CsHfF5 (space group P4/mmm) by PBE0 => total magnetic moment 0.00 μB/formula unit
NaTlF₄ (space group I4₁/amd, No. 141) by r²SCAN => net moment 0.00 μB/formula unit
Ti₃InC₂ MAX phase by PBEsol => net magnetic moment 0.00 μB per formula unit
Sc₄Si₂N (space group Pbam, No. 55) by r²SCAN => total spin moment 0.87 μB per formula unit
FeCoNi₈ (space group P4/m, No. 83) by AM05 (remark: another spin order may be lower) => magnetic moment 9.22 μB/formula unit
K₂Co₃(P₂O₇)₂·2H₂O (space group P2₁/c, No. 14) by r2SCAN+U => magnetic moment per formula unit 0.00 μB
FeSi2P4 (space group Pnnm) by r2SCAN+rVV10 => magnetic moment 0.00 μB per formula unit
CeZr₆Sn₁₆TcO₄₈ (space group P3, No. 143) by r²SCAN (remark: the magnetic order is undecided) => net moment per formula unit 3.00 μB